Calculated properties

## monoclinic LiSi2BO6 (C2, monoclinic)
r²SCAN+rVV10 results
cell volume (20 atoms): 207.0 Å³

## triclinic Li5Cu2Ni3O10 (P-1, triclinic)
r2SCAN results
cell volume: 167.4 Å³
number of formula units Z: 1

## rhombohedral KNbS3 (R3m, rhombohedral)
PBE results
cell volume (hexagonal axes): 362.4 Å³
number of atoms in the cell: 15

## Ta2MoW5 (P-4m2)
revTPSS results
cell volume: 129.2 Å³
number of formula units Z: 1